With vdW-DF2, we obtain for Pb7Se3Te4 in R-3m, no. 166 (remark: doubtful) a me* of 0.14 m_0.
With DFT-r2SCAN, we obtain for Mg3SeS2 in C2/c, no. 15 a density of 3.24 g/cm³, an energy above the lowest-energy combination of other phases of 16 meV/atom and an atomization energy per atom of 3.85 eV atom⁻¹.
Calculations on BaMnS3 in C2/c with r2SCAN shifted to the HSE06 gap yield a calculated absorption onset relative to the band gap of 0.12 eV, a direct absorption onset at α = 10 μm⁻¹ of 1.73 eV, an α_dir(589 nm) of 17 per μm and a η_max of an ideal 0.5 μm thick solar cell (direct transitions only) of 25.2 %.
With DFT-r2SCAN, we obtain for ZrTiN2 in P4/mmm a mean linear CTE at 300 K of 8.3 10⁻⁶/K, a mean coefficient of linear thermal expansion from 300 to 1000 K of 9.6 10⁻⁶/K, a fully quasi-harmonic thermal expansion coefficient at 300 K of 8.8 10⁻⁶/K, an electronic contribution to the thermal expansion coefficient of 0.1 10⁻⁶/K, a mode-averaged Grüneisen parameter ⟨γ⟩ at T = 300 K of 2.18 and a rate of pressure rise with temperature at constant volume at 300 K of 6.6 MPa/K.
With r2SCAN+rVV10 with HSE06 band edges, we obtain for sulfur-site nitrogen (NS) in AgIn2AsS2 in I-4m2, no. 119 (in the growth that favours it most) (remark: further charges may be stable) a formation energy in the +1 charge state with the Fermi level at the valence band maximum of 4.03 eV, a formation energy in the 0 charge state with the Fermi level at the valence band maximum of 3.30 eV and a formation energy in the -1 charge state with the Fermi level at the valence band maximum of 3.87 eV.
Calculations on RbTl2PaTe4 in P2/m, no. 10 with r2SCAN+rVV10 yield an electron effective mass mn* (density of states) of 8.7 m_0, a conduction-band effective DOS at 300 K of 6.4e+20 per cm³, an energy offset of the second conduction band from the first of 0.02 eV, a hole mass of 0.72 m_0, a mdh* of 0.82 m_0 and a 300 K effective density of valence-band states NV of 1.9e+19 per cm³.
Calculations on Rb2HfF6(11-20) surface in P-3m1, no. 164 (12.2 Å film) with DFT-r2SCAN yield a conduction band minimum below the vacuum level of 1.3 eV.
Calculations on La4Zn2O in I4/mmm, no. 139 with MACE-MPA-0 (machine-learned potential) yield an average volume per atom of 27 Å³/atom.
Calculations on Cd2OS in Cmc21, no. 36 with HSE06 + spin-orbit coupling yield a σaa/τ at zero doping and T = 600 K of 0.00032 ×10¹⁸ per Ω m s, a σaa/τ at zero doping and T = 900 K of 0.018 ×10¹⁸ per Ω m s, a conductivity-to-relaxation-time ratio (undoped, b direction, 600 K) of 0.00022 ×10¹⁸ per Ω m s, a conductivity-to-relaxation-time ratio (undoped, b direction, 900 K) of 0.012 ×10¹⁸ per Ω m s, an undoped electrical conductivity over relaxation time along the c axis at 600 K of 0.00021 ×10¹⁸ per Ω m s and an undoped electrical conductivity over relaxation time along the c axis at 900 K of 0.012 ×10¹⁸ per Ω m s.
Calculations on Cs4BrClF2 in P2/m, no. 10 with r2SCAN+rVV10 yield an electron effective mass at 2° from c* of 0.44 m_0 and an electron effective mass perpendicular to that direction of 0.41 m_0.
With DFT-r2SCAN, we obtain for IrCuZn in P3m1, no. 156 a ρλ along the worst axis of 12.0 ×10⁻¹⁶ Ω m².
With r2SCAN + spin-orbit coupling, we obtain for free carriers (electrons) in AcOCl in P4/nmm, no. 129 a thermopower S with 1e+18 carriers/cm³ at 900 K of -557 μV K⁻¹, a thermopower S with 1e+19 carriers/cm³ at 900 K of -360 μV K⁻¹ and a thermopower S with 1e+20 carriers/cm³ at 900 K of -174 μV K⁻¹.